Simulation summary

Zr4IrCu (P4/mmm); r2SCAN; spontaneous magnetization 0.006 T; spin polarization at the Fermi level 4 %
Ca-Y-Mg compound Ca₂Y₃Mg₂ (Cmmm); r2SCAN; spontaneous magnetization 0.017 T; spin polarization at the Fermi level 10 %
AmVSi₂O₇ (C2); r2SCAN+U; spontaneous magnetization 0.71 T
CrC3N3H6S6 (R-3); r2SCAN+rVV10; spontaneous magnetization 0.12 T
Ce4AsTe3 (I4/mmm); r2SCAN+rVV10; spontaneous magnetization 0.005 T; spin polarization at the Fermi level -2 %
Ti2Mo (I4/mmm); r2SCAN; spontaneous magnetization 0.21 T; spin polarization at the Fermi level 8 %
AlCrTaO6 (P42nm); r2SCAN+U; spontaneous magnetization 0.26 T
lanthanum neptunium fluoride LaNpF₆ (Imm2); r2SCAN; spontaneous magnetization 0.43 T